In2TiBr6 (No. 225) | r2SCAN+rVV10 | unit cell volume (Z = 4) 1061 Å³
V5Pt (C2/m) | WC | unit cell volume 160.3 Å³ | number of formula units Z 2
Cr3CoAs4 (P2/m) | DFT (PBEsol) | unit cell volume 118.2 Å³ | number of atoms in the cell 8
β-barium hexafluorozirconate | PET-MAD-S 1.6 (machine-learned potential) | unit cell volume 478.9 Å³ | number of atoms in the cell 32
Ru2Co3Ni5Ag6 (No. 1) | DFT (PBEsol) | unit cell volume 210.8 Å³ | number of formula units Z 1
RuInF6 (No. 166) | SevenNet-0 (machine-learned potential) (remark: not the ground state) | unit cell volume (hexagonal axes) 336.9 Å³ | number of atoms in the cell 24
Cs2WOBr2Cl3 (No. 42) | PET-MAD-S 1.6 (machine-learned potential) | unit cell volume 1129 Å³ | number of atoms in the cell 36 | volume per atom 31.35 Å³
ZrTaSi (No. 139) | DFT (PBEsol) (remark: doubtful: it relaxed to a cell whose proportions differ from the given one's by over 8%) | unit cell volume (12 atoms) 212.9 Å³
CaRu2SiP (I4mm) | mBEEF | unit cell volume (10 atoms) 162.0 Å³ | volume per atom 16.20 Å³
TiGaSi (No. 63) | optB86b-vdW | unit cell volume 179.9 Å³ | number of atoms in the cell 12
TiSiN2O (No. 8) | DFT (PBE) | unit cell volume (20 atoms) 266.6 Å³
MgGeO3 (C2/m) | DFT (r2SCAN) | unit cell volume 216.8 Å³ | number of atoms in the cell 20
Ba4Bi2ScTaO12 (P2/m) | DFT (r2SCAN) | unit cell volume (Z = 1) 306.0 Å³ | volume per atom 15.30 Å³
Cu6ZnSi (No. 187) | DFT (r2SCAN) | unit cell volume (8 atoms) 93.76 Å³
Ca33Mn4GeO38 (No. 146) | r2SCANh | unit cell volume (hexagonal axes) 3064 Å³ | number of atoms in the cell 228 | volume per atom 13.44 Å³
GaScAl2O6 (No. 44) | DFT (PBEsol) | unit cell volume (Z = 2) 187.0 Å³